DFT results

AgBiS2 (space group R-3m) was studied in PET-OMAD-S (machine-learned potential), where its volume of the unit cell (hexagonal axes) equals 254.8 Å³ and its number of atoms in the cell equals 12.